{"formula": "Fe4 Gd1 O12 Y3", "sg": "Pm", "xc": "r2SCAN+U shifted to the HSE06 gap", "refractive index at 589 nm (along b)": 2.24, "refractive index at 589 nm (along a)": 2.27, "refractive index at 589 nm (along c)": 2.29}
{"formula": "Li2SrPH", "sg": "Cmcm", "xc": "r2SCAN shifted to the HSE06 gap", "refractive index at 589 nm (along a)": 2.60, "refractive index at 589 nm (along b)": 2.74, "refractive index at 589 nm (along c)": 2.76}
{"formula": "Am1 Cl1 F2", "sg": "Cmcm", "xc": "r2SCAN shifted to the HSE06 gap", "refractive index at 589 nm (along a)": 1.78, "refractive index at 589 nm (along b)": 1.83, "refractive index at 589 nm (along c)": 1.73}
{"formula": "C₂H₅N₄O₃PZn", "sg": "P2₁/c", "xc": "r2SCAN+rVV10 shifted to the HSE06 gap", "refractive index at 589 nm (at 30° from c)": 1.60, "refractive index at 589 nm (along b)": 1.62, "refractive index at 589 nm (at 16° from a)": 1.81}
{"formula": "Bi1 Br6 Cs1 Mg1", "sg": "P312", "xc": "r2SCAN shifted to the HSE06 gap+SOC", "refractive index at 589 nm (across c)": 2.05, "refractive index at 589 nm (along c)": 1.98}
{"formula": "Cr1 Rb1 S4 Sn1", "sg": "Pm", "xc": "r2SCAN+rVV10 shifted to the HSE06 gap", "refractive index at 589 nm (perpendicular to the ab plane)": 2.34, "refractive index at 589 nm (along b)": 2.72, "refractive index at 589 nm (along a)": 2.75}
{"formula": "KBa2AcO4", "sg": "P2/m", "xc": "r2SCAN shifted to the HSE06 gap", "refractive index at 589 nm (at 39° from a)": 1.92, "refractive index at 589 nm (along b)": 1.93, "refractive index at 589 nm (at 21° from c)": 1.96}
{"formula": "Cs1 F3 Li2", "sg": "Cmcm", "xc": "r2SCAN shifted to the HSE06 gap", "refractive index at 589 nm (along a)": 1.43, "refractive index at 589 nm (along b)": 1.43, "refractive index at 589 nm (along c)": 1.42}
{"formula": "GaF2", "sg": "C2/c", "xc": "r2SCAN shifted to the HSE06 gap", "refractive index at 589 nm (perpendicular to the bc plane)": 1.74, "refractive index at 589 nm (along b)": 1.77, "refractive index at 589 nm (along c)": 1.80}
{"formula": "C18H24F12N8NiP2", "sg": "P-1", "xc": "r2SCAN+rVV10 shifted to the HSE06 gap", "refractive index at 589 nm (at 42° from a)": 1.54, "refractive index at 589 nm (at 31° from b)": 1.69, "refractive index at 589 nm (at 15° from c)": 1.72}
{"formula": "antimony trisulfide (Sb₂S₃)", "sg": "P2₁/m", "xc": "r2SCAN+rVV10 shifted to the HSE06 gap", "refractive index at 589 nm (at 32° from c)": 3.38, "refractive index at 589 nm (at 28° from a)": 5.20, "refractive index at 589 nm (along b)": 6.60, "experiment": "Sb2S3 (amorphous): refractive index = 2.943 (at 800 nm, ellipsometry)"}
{"formula": "Tl3PmSb2S6", "sg": "C2/m", "xc": "r2SCAN+rVV10 shifted to the HSE06 gap", "refractive index at 589 nm (at 34° from a)": 4.26, "refractive index at 589 nm (along b)": 4.32, "refractive index at 589 nm (at 17° from c)": 4.39}
{"formula": "Bi6 O15 P2 Zn1", "sg": "C2", "xc": "r2SCAN shifted to the HSE06 gap", "refractive index at 589 nm (nearly perpendicular to the bc plane)": 2.13, "refractive index at 589 nm (along b)": 2.19, "refractive index at 589 nm (at 7° from c)": 2.19}
{"formula": "ordered Mg₀.₂Cd₀.₈Te", "sg": "R3m", "xc": "r2SCAN shifted to the HSE06 gap+SOC", "refractive index at 589 nm (across c)": 2.86, "refractive index at 589 nm (along c)": 2.90}
{"formula": "GSO (gadolinium oxyorthosilicate)", "xc": "r2SCAN shifted to the HSE06 gap", "refractive index at 589 nm (at 21° from a)": 1.85, "refractive index at 589 nm (along b)": 1.86, "refractive index at 589 nm (at 39° from c)": 1.88, "experiment": "refractive index = 1.85"}
{"formula": "F8 Fe5 O2", "sg": "P2₁/c", "xc": "r2SCAN+U shifted to the HSE06 gap", "refractive index at 589 nm (nearly perpendicular to the bc plane)": 1.73, "refractive index at 589 nm (along b)": 1.77, "refractive index at 589 nm (at 4° from c)": 1.99}
{"formula": "Fe2 Ir1 O9 Sr3", "sg": "P3̄m1", "xc": "r2SCAN+U shifted to the HSE06 gap", "refractive index at 589 nm (across c)": 2.97, "refractive index at 589 nm (along c)": 3.25}
{"formula": "Bi2 Fe1 Mg1 O6", "sg": "R3", "xc": "r2SCAN+U shifted to the HSE06 gap", "refractive index at 589 nm (across c)": 2.63, "refractive index at 589 nm (along c)": 2.30}
{"formula": "F8 Gd1 Li2 Tm1", "sg": "I4̄", "xc": "r2SCAN shifted to the HSE06 gap", "refractive index at 589 nm (across c)": 1.46, "refractive index at 589 nm (along c)": 1.47}
{"formula": "IrPTe", "sg": "Pbca", "xc": "r2SCAN shifted to the HSE06 gap", "refractive index at 589 nm (along a)": 4.78, "refractive index at 589 nm (along b)": 4.53, "refractive index at 589 nm (along c)": 5.04}
{"formula": "Al2 Br8 Cs1 Cu1", "sg": "P3̄", "xc": "r2SCAN+rVV10 shifted to the HSE06 gap", "refractive index at 589 nm (across c)": 1.85, "refractive index at 589 nm (along c)": 1.84}
{"formula": "Ho1 O4 Sb1", "sg": "P2₁/c", "xc": "r2SCAN shifted to the HSE06 gap", "refractive index at 589 nm (at 30° from a)": 1.95, "refractive index at 589 nm (at 38° from c)": 1.98, "refractive index at 589 nm (along b)": 1.99}
{"formula": "K1 Pb1 Rb1 Zn1", "sg": "Amm2", "xc": "r2SCAN shifted to the HSE06 gap", "refractive index at 589 nm (along a)": 4.59, "refractive index at 589 nm (along b)": 2.30, "refractive index at 589 nm (along c)": 4.77}
{"formula": "Cu1 F6 Rh1", "sg": "R3̄", "xc": "r2SCAN shifted to the HSE06 gap", "refractive index at 589 nm (across c)": 0.22, "refractive index at 589 nm (along c)": 0.13}